With r2SCAN+U, we obtain for Cu₂Ti₅O₁₁ (P1) (no spin) a density of 3.86 g/cc.
With r2SCAN+rVV10, we obtain for CuAu₂Br₆ (P2₁/c) a density of states at the Fermi level with spin-orbit coupling of 0.07 per eV per atom.
With SevenNet-l3i5 (machine-learned potential), we obtain for Na₄H₈InBO₈Cl₂ (P-4m2) a vt (polycrystal) of 2.587 km s⁻¹ and a Debye temperature from elastic constants of 373.4 K.
Calculations on Rb2NpPu2Se6 (C2/m) with HSE06 yield a calculated minimum direct band gap of 1.88 eV.
With r2SCAN, we obtain for ZrNbCu (P4/nmm) an absorption cross section per particle volume (C_abs/V) for a small sphere immersed in water, 400 to 700 nm of 11 μm²/μm³ and an absorption cross section per particle volume (C_abs/V) for a small sphere immersed in water, 700 to 1350 nm of 5.0 μm²/μm³.
Calculations on LiY(CO₃)₂ (I-42d) with HSE06 yield a calculated minimum direct band gap of 7.07 eV and a calculated Eg (with SOC) of 6.97 eV.
Calculations on LiCa2AlO4 (I-42m) with r2SCAN yield a calculated bandgap energy of 3.92 eV.
In experiments on ZrS2 (P-3m1), a = 3.662 Å (hexagonal). Calculations on 1T-ZrS2 (P-3m1) with revPBE (remark: it relaxed far from the starting structure) yield a length of lattice vector a of 3.711 angstrom and a unit cell dimension c of 8.457 angstrom.